At the r2SCAN level, an electron trapped by its own lattice distortion in La$_{2}$MgO$_{6}$Pt (space group P2$_{1}$/c) shows a polaron stabilization energy of 0.91 eV, an E$_{c}$ − E$_{t}$ of 2.07 eV, a strain energy of the distorted lattice of 1.16 eV and a migration barrier of 0.49 eV.
According to r2SCAN, an electron trapped by its own lattice distortion in Al$_{5}$C$_{3}$N (space group P6$_{3}$/mmc) (remark: no self-trapped carrier was found) has a polaron stabilization energy of 0.00 eV.
At the r2SCAN+rVV10 level, a self-trapped electron in MgCdTeSe (space group R3m) (remark: no self-trapped carrier was found) shows a polaron stabilization energy of 0.00 eV.